{"compound": "LuTaC2", "space_group": "R-3m", "method": "r2SCAN+rVV10", "density [g/cm³]": 12.77, "formation energy ΔE_cp relative to the most competing phases [meV/atom]": -103, "crystal binding energy relative to isolated atoms [eV/atom]": 7.88, "electronic density of states at the Fermi level N(E_F) [per eV per atom]": 0.13}
{"compound": "Ti4Co5Si4", "space_group": "P-43m", "method": "r²SCAN", "density [g/cm³]": 5.74, "crystal binding energy relative to isolated atoms [eV/atom]": 5.31, "electronic density of states at the Fermi level N(E_F) [per eV per atom]": 0.57}
{"compound": "lead tungstate", "space_group": "I41/amd", "method": "r²SCAN", "density [g/cm³]": 7.26, "formation energy ΔE_cp relative to the most competing phases [meV/atom]": 53, "crystal binding energy relative to isolated atoms [eV/atom]": 5.72, "observed": "PbWO4 (tetragonal, I41/a): density = 8.28 g/cm³"}
{"compound": "Cu2CoO3", "space_group": "C2/m", "method": "r2SCAN+U", "density [g/cm³]": 6.52, "formation energy ΔE_cp relative to the most competing phases [meV/atom]": 104}